First-principles data

Task: estimate the DFT (r2SCAN) result for GaAlN2 (Pmc21).
Answer: energy above hull 3 meV/atom, cohesive energy 5.14 eV/atom and density 4.76 g/cm³

Task: estimate the r2SCAN+rVV10 result for RbLiRhCl6 (C2, #5).
Answer: energy above hull 78 meV/atom, cohesive energy 3.17 eV/atom and density 2.84 g/cm³